Calculated properties

We ran PBEsol on LaMgY (No. 63) and found that its ρ(300 K) is 92 μΩ cm. When NaPt3B (P6/mmm) is calculated with PBEsol, the ρ(300 K) is 8 μΩ cm. When AlNi3Zn3 (No. 166) is calculated with r2SCAN, the ρ(300 K) is 15 μΩ cm. When BaCu2Al3 (Cmcm) is calculated with r2SCAN, the ρ(300 K) is 21 μΩ cm. When AlC4Ti6 (No. 63) is calculated with r2SCAN, the ρ(300 K) is 29 μΩ cm. When Al4CuPtRu2 (No. 21) is calculated with r2SCAN, the ρ(300 K) is 36 μΩ cm. When GaPd2 (No. 62) is calculated with r2SCAN, the ρ(300 K) is 17 μΩ cm. When tetragonal Heusler MnRh2Sb is calculated with PBEsol, the ρ(300 K) is 14 μΩ cm.